Crystal; Symmetry; Method; Result
Cd3Hg2Se5; Cmc21, #36; r2SCAN+rVV10; magnetic moment 0.00 μB per formula unit
AlScZn; Immm, #71; DFT-r2SCAN; total spin moment 0.15 μB per formula unit
BiN2U2; I4/mmm, #139; DFT-HSE06; total magnetic moment per formula unit 3.37 μB
CIn2Ti6; Fm-3m, #225; DFT-r2SCAN; magnetic moment per formula unit 5.34 μB
SbYZr; I4/mmm, #139; DFT-PBEsol; total magnetic moment per formula unit 0.00 μB
FeTiO3 (iron titanium trioxide); C2/c, #15; r2SCAN+U; total magnetic moment 0.00 μB per formula unit
Hg4Ti8N7; P-3m1; DFT-r2SCAN; net magnetic moment 0.00 μB/formula unit
Sr2CuZn; P63/mmc; r2SCAN+rVV10; total magnetic moment per formula unit 0.00 μB
Cs2TeO4; C2/m; DFT-r2SCAN; magnetic moment 0.00 μB/formula unit
AsITe; Pmn21, #31; r2SCAN+rVV10; total magnetic moment 0.00 μB/formula unit
double perovskite Ca2NiO6W; -; r2SCAN+U; net magnetic moment 0.00 μB per formula unit
F3FeNiO; P-421m, #113; r2SCAN+U; total spin moment per formula unit 0.00 μB